First-principles data

Ag2AuSF2 in C2/c by GGA-PBEsol (remark: doubtful: the cell and its end members may not have kept one structure) -> enthalpy of mixing ΔH_mix from the Immm end members Ag3SF2 and Au3SF2 12.45 meV/atom